Computed values

DFT-HSE06 run on β-Sr2CrO4 (Pna21) finished: maximum magnitude of the atomic-sphere moment μ(Cr) = 1.54 μB
DFT-r2SCAN run on La4RuCu (C2/c, monoclinic) finished: interband part of Im ε(ω) at a photon energy of 0.5 eV = 100, interband part of Im ε(ω) at a photon energy of 0.75 eV = 61, interband part of Im ε(ω) at a photon energy of 1 eV = 48, interband part of Im ε(ω) at a photon energy of 1.25 eV = 37, interband part of Im ε(ω) at a photon energy of 1.5 eV = 28, interband part of Im ε(ω) at a photon energy of 2 eV = 19
r²SCAN+rVV10 run on Sr2RhBiN (P4/mmm) finished: density of electronic states at ε_F = 0.51 per eV per atom
r²SCAN+rVV10 run on 2D heterostructure PtSe2/BiTeCl (remark: unreliable, as it has next to no gap) finished: E_b = 11.01 meV Å⁻², interlayer spacing = 3.35 Å